Simulation summary

LiCaGa2 (Cmcm) was studied in r2SCAN+rVV10, where its volume of the conventional unit cell equals 318.9 Å³ and its number of formula units Z equals 4.
MnCo2 (Fd-3m) was studied in GGA-PBEsol, where its volume of the conventional unit cell equals 278.1 Å³ and its number of formula units Z equals 8.
Within GGA-PBEsol, ScZrRuPt (F-43m) is found to have a volume of the conventional unit cell (Z = 4) of 272.9 Å³ and a volume per atom of 17.05 Å³.
pyrite-type ruthenium disulfide (Pa-3) was studied in revPBE+D3, where its volume of the conventional unit cell equals 172.8 Å³ and its number of atoms in the cell equals 12.